According to r2SCAN+U, triclinic CoFeF6 in P-1, triclinic has an average spin moment per Co atom including induced moments of 4 Bohr magnetons and an average spin moment per Fe atom including induced moments of 5 Bohr magnetons.